Computed values

| compound | symmetry | case | theory | remark | result |
|---|---|---|---|---|---|
| Hf2Mn3Ir | R-3m | - | WC | not the ground state | net magnetization 0.9 μB per atom |
| Sb4Te3Se3 | Cm | - | r2SCAN+rVV10 | - | crystal density 6.11 g/cm^3; E_compound − E_competing phases 3 meV per atom; E_coh 2.89 eV/atom |
| MnPd2O6 | P-31m | neutral Pd vacancy, calculated in a cell of 27 atoms | r²SCAN | - | total spin magnetic moment of the cell 5.001 Bohr magnetons; highest spin magnetic moment among all atomic sites 2.444 Bohr magnetons |
| Cd2SnS4 | I-4 | - | r2SCAN+rVV10 | - | density of states effective mass for electrons 0.21 m_0; effective density of states for electrons at T = 300 K 2.4e+18 per cm³; energy separation to the next conduction band 1.63 eV; effective mass of holes 0.92 m_0; mh* (DOS) 2.3 m_0; effective density of states in the valence band at 300 K 8.7e+19 per cm³ |
| Zn2InSbO6 | R3 | hole carriers | HSE06 + SOC | - | peak thermoelectric power factor per relaxation time at 300 K 28 ×10¹⁰ W/(m K² s); peak thermoelectric power factor per relaxation time at 600 K 37 ×10¹⁰ W/(m K² s); peak thermoelectric power factor per relaxation time at 900 K 35 ×10¹⁰ W/(m K² s) |
| glassy silicon-sulfur (37 at.% Si and 63 at.% S) | - | - | r2SCAN with HSE06's shift | a learned potential made the glass | refractive index n at λ = 1550 nm 1.877 |
| BiSnIrO6 | P-31c | - | r²SCAN | - | magnetic moment on the iridium atom 0.79 Bohr magnetons; magnetic moment on the oxygen atom 0.13 Bohr magnetons |
| CuAl5Te8 | P-42m | - | r2SCAN+rVV10 | - | mn* parallel to the (001) plane 0.61 m_0; electron effective mass me* along the c direction 0.34 m_0 |